formula & symmetry & theory & result \\
\hline
K2BaTa2O7 & I4/mmm & MACE-MPA-0 (machine-learned potential) & volume 15 Å^3/atom \\
RbHf2Se6 (rubidium hafnium selenide) & Immm & G₀W₀@r²SCAN & quasiparticle band narrowing at the Fermi energy (G₀W₀ on top of r²SCAN) -12 %; width of the occupied bands in r²SCAN-based single-shot GW 6.82 eV; quasiparticle residue ZF at the Fermi surface in G₀W₀ starting from r2SCAN 0.637 \\
CdPtF6 (cadmium platinum fluoride) & R-3 & r²SCAN & formation energy per atom -1.9 eV per atom \\
KLi4NBr2 & R-3m & r²SCAN & static dielectric constant 10 \\
CsCuCrCl6 & C2 & r²SCAN+U+rVV10 & volume 29 Å^3/atom \\
Sr2SnBiAs (strontium tin bismuth arsenide) & P21/m & r²SCAN + spin-orbit coupling & spin splitting of the valence band 0.00 meV; spin-splitting parameter α of the valence band 0.00 eV Å; conduction-band spin splitting 0.00 meV; coefficient α of the linear-in-k spin splitting in the conduction band 0.00 eV Å \\
YTiNO2 & I212121 & r²SCAN+D3(BJ)-ATM & volume 11 Å^3/atom \\
LaCeVN4 (lanthanum cerium vanadium nitride) & Cmcm & r²SCAN & real permittivity ε′ at 633 nm 12; imaginary part of the dielectric function at 633 nm 12 \\
orthorhombic benzene (C6H6) & - & r²SCAN+rVV10 & minimum carbon–hydrogen bond distance d_min 1.08 Å \\
InSnBi intermetallic & F-43m & PET-OMat-S (machine-learned potential) & lowest zone-center optical phonon frequency (negative if imaginary) 63.78 cm⁻¹ \\
W3Te2Se4 & P-6m2 & r²SCAN and r²SCAN+rVV10 & no 3.951; n (E ∥ c) 2.450 \\
Ca4Pd3Au intermetallic & Pmm2 & r²SCAN & unscreened free-carrier plasma energy ħω_p 3.73 eV; smallest principal Drude plasma energy ħω_p 3.35 eV; energy of the lowest plasmon mode 8.90 eV; Q_LSP (−ε′/ε″) at 633 nm 0.41; solar absorptance of an opaque sample 44 %; VLT (10 nm film) 37 % \\